Simulation summary

GdTmAg2O4 (P-3m1) by r²SCAN → total magnetization excluding the 4f moments of thulium 0.00 μB per formula unit